{"formula": "HfSc2K3Te6", "sg": "C2/m", "xc": "r²SCAN+rVV10", "formation energy [eV/atom]": -1.34}
{"formula": "MgBiS2Br", "sg": "C2/m", "xc": "r²SCAN", "formation energy [eV/atom]": -1.09}
{"formula": "Ca4SiTe2", "sg": "Cc", "xc": "r²SCAN", "formation energy [eV/atom]": -1.28}
{"formula": "RhMnScSi2", "sg": "I-4m2", "xc": "r²SCAN", "formation energy [eV/atom]": -0.84}
{"formula": "Ca2Pd6Be", "sg": "Fm-3m", "xc": "r²SCAN", "formation energy [eV/atom]": -0.66}
{"formula": "Sn2AuNi9", "sg": "P4/mmm", "xc": "r²SCAN", "remark": "doubtful: it includes the strain energy of another functional's geometry", "formation energy [eV/atom]": -0.04}
{"formula": "Cu3K2S2Br", "sg": "R-3m", "xc": "r²SCAN+rVV10", "formation energy [eV/atom]": -0.91}
{"formula": "LuGe", "sg": "Cmcm", "xc": "r²SCAN", "formation energy [eV/atom]": -0.88}
{"formula": "Au6MgBa12", "sg": "Im-3", "xc": "r²SCAN", "formation energy [eV/atom]": -0.51}
{"formula": "LaPN2", "sg": "C2/c", "xc": "r²SCAN", "formation energy [eV/atom]": -1.16}
{"formula": "Sc4BSe3", "sg": "Cmmm", "xc": "r²SCAN", "formation energy [eV/atom]": -1.56}
{"formula": "GaCd2AgSe4", "sg": "I-42m", "xc": "r²SCAN+rVV10", "formation energy [eV/atom]": -0.62}
{"formula": "Ti4Hg4Zn3", "sg": "I4/mmm", "xc": "r²SCAN", "formation energy [eV/atom]": -0.10}
{"formula": "In8O8Te3S", "sg": "P4/mmm", "xc": "MACE-MPA-0 (machine-learned potential)", "formation energy [eV/atom]": -1.02}
{"formula": "Mo5B6", "sg": "Cmmm", "xc": "r²SCAN", "formation energy [eV/atom]": -0.46}
{"formula": "Ga12InMg3", "sg": "P4/mmm", "xc": "r²SCAN", "formation energy [eV/atom]": 0.01}